First-principles data

compound	space group	method	unit cell volume [Å³]	number of atoms in the cell
ScRh5Sb	P4/mmm	r2SCAN meta-GGA	114.2	7